Calculated properties

[PBEsol] cubic lutetium dihydride: volume of the conventional unit cell = 122.2 Å³, number of formula units Z = 4
[r²SCAN] NbSiW (P-62m, hexagonal): volume of the conventional unit cell = 138.4 Å³, number of atoms in the cell = 9
[r²SCAN] orthorhombic palladium diselenide (Pbca, orthorhombic): volume of the conventional unit cell = 277.0 Å³, number of formula units Z = 4, volume per atom = 23.08 Å³
[MACE-MPA-0 (machine-learned potential)] Al2O6SnSr (R32, rhombohedral): volume of the conventional unit cell (hexagonal axes) = 326.3 Å³, number of formula units Z = 3